Calculated properties

[PET-OMat-S (machine-learned potential)] Cs2ThI4Br2 (I4/mmm) (remark: doubtful: the cell and its end members may not have kept one structure): ΔH_mix relative to Cs₂ThI₆ (Fm3̄m) and Cs₂ThBr₆ (Fm3̄m) = -0.298 meV/atom